DFT results

When rhombohedral GaAlNAs in R3m is calculated with PBEsol, the cell volume V (hexagonal axes, Z = 3) is 191.8 Å³. When tetragonal Ge₃ZrO₈ in P4̄2m is calculated with SCAN+rVV10, the cell volume V (12 atoms) is 120.8 Å³. We ran PET-OMAD-S (machine-learned potential) on monoclinic ZrS₂ (zirconium sulfide) in P2₁/c and found that its cell volume V is 237.7 Å³ and its number of formula units Z is 4. We ran r2SCAN+rVV10 on monoclinic PtHfTeSe₆ in P2/m and found that its cell volume V (18 atoms) is 447.1 Å³.